B₃Ni₄Ta₄ (space group P-6m2, no. 187) by r2SCAN meta-GGA -> strain ε of the best symmetry-retaining coincidence lattice with GaN(0001) 0.5 %, minimal coincident interface area (MCIA) with GaN(0001) at 2% tolerance 35 Å², ε_misfit for the best simple lattice match to GaN(0001) without symmetry breaking 0.5 %, epitaxial strain on GaN(0001) (best simple match) 0.5 %
BLuO₃ (space group P3₁, no. 144) by r2SCAN meta-GGA -> strain ε of the best symmetry-retaining coincidence lattice with GaN(0001) 0.4 %, minimal coincident interface area (MCIA) with GaN(0001) at 2% tolerance 35 Å², ε_misfit for the best simple lattice match to GaN(0001) without symmetry breaking 0.4 %, epitaxial strain on GaN(0001) (best simple match) 0.4 %